Simulation summary

Q: What does r2SCAN+rVV10 give for Bi8GaB23S48 (space group P1)?
A: The cell volume V is 1758 Å³, the number of atoms in the cell is 80 and the volume per atom is 21.98 Å³.

Task: estimate the GGA-PBE result for Ba2TiMnO6 (space group P4/mmm) (remark: not the ground state).
Answer: volume of the conventional unit cell (10 atoms) 127.4 Å³

Q: What does HSE06 give for Na2MoSiF6 (space group Fm-3m)?
A: The conventional cell volume (40 atoms) is 702.8 Å³ and the volume per atom is 17.57 Å³.

Q: What does optB88-vdW give for anatase titanium dioxide?
A: The cell volume V is 138.5 Å³, the number of formula units Z is 4 and the volume per atom is 11.54 Å³.

Q: What does MACE-MPA-0 (machine-learned potential) give for NbRuCoAl (space group F-43m)?
A: The unit-cell volume is 225.4 Å³ and the number of formula units Z is 4.

Q: What does r²SCAN give for Ag2ZrSeTe2 (space group Cmc21)?
A: The conventional cell volume (24 atoms) is 634.3 Å³ and the volume per atom is 26.43 Å³.

Task: estimate the GGA-PBEsol result for ZnHfO3 (space group R-3c).
Answer: unit-cell volume (hexagonal axes, Z = 6) 349.6 Å³

Task: estimate the PET-OMat-S (machine-learned potential) result for TiNbO4 (space group Cmmm).
Answer: unit-cell volume 138.0 Å³, number of formula units Z 2 and volume per atom 11.50 Å³